DFT results

- dehydroxylated pyrophyllite (Al2Si4O11) (space group P-1, No. 2): rVV10 lowest optical phonon at the zone centre (negative if imaginary) 72.26 cm⁻¹
- CuNiBa2Sb2 (space group P-6m2, No. 187): r²SCAN+rVV10 (remark: metallic, and in good metals electrons carry most of the heat) bulk over shear modulus 1.90, longitudinal sound speed 3.86 km/s, transverse sound speed 2.15 km/s, mean sound speed 2.39 km/s, Debye temperature 234 K, minimum lattice thermal conductivity 0.49 W/(m K)
- Ga2Ni3Ba (space group C2/m, No. 12): r2SCAN resistivity times mean free path along worst axis 53.9 ×10⁻¹⁶ Ω m²
- Cd2HgTe2Se (space group Cmc21, No. 36), evaluated at temperature T = 300 K: r²SCAN+rVV10 lattice thermal conductivity (a) 0.76 W/(m K), lattice thermal conductivity (b) 0.71 W/(m K), lattice thermal conductivity (c) 0.84 W/(m K)
- VBr2 (space group P-3m1, No. 164): r²SCAN+U+rVV10 mean electron mass 3.50 m_e
- LaHPo (space group P-6m2, No. 187), Po interstitial (Po_i), under the most favorable growth conditions for the defect: r²SCAN with HSE06 band edges (remark: further charges may be stable) formation energy with Fermi level in mid gap 6.21 eV
- Al2Co (space group Fm-3m, No. 225): GAM computed band gap 0.00 eV
- Ca2Au3ZnSi4 (space group P-4m2): r2SCAN interband ε2 (0.5 eV) 72, interband ε2 (0.75 eV) 40, interband ε2 (1 eV) 21, interband ε2 (1.25 eV) 14, interband ε2 (1.5 eV) 13, interband ε2 (2 eV) 12
- Al2Ag2Se3S (space group C2, No. 5), H interstitial defect (H_i): r²SCAN with HSE06 band edges transition level above valence band (+1/-1) 1.52 eV, transition level below conduction band (+1/-1) 0.98 eV
- GdKCs2F6 (space group I4/m, No. 87): r2SCAN other spins edge below the valence band top 0.86 eV, other spins edge above the conduction band bottom 0.22 eV
- GaMoSc (space group Imma, No. 74): r2SCAN states at the Fermi level 0.65 per eV per atom
- TcRb2Br2Cl4 (space group I4/mmm, No. 139): r²SCAN+rVV10 energy of formation -1.60 eV/atom
- SrHOI (space group P63mc), at 6 GPa: LDA lowest optical phonon at the zone centre (negative if imaginary) 38.97 cm⁻¹, mean electronic relative permittivity 4.052, long-wavelength refractive index (mean over directions) 2.013, birefringence (extraordinary less ordinary index) -0.036
- B2AsP (space group P-4m2, No. 115): r²SCAN + SOC r2SCAN gap with the coupling 1.25 eV
- AgCsTe3 (space group C2/c, No. 15): r²SCAN+rVV10 electrons per atom (filled shells, Te 5p) 4.4, band centre from the valence band top (filled shells, Te 5p) -2.37 eV
- InAu4Ba (space group C2/m, No. 12): r2SCAN bulk modulus 74 GPa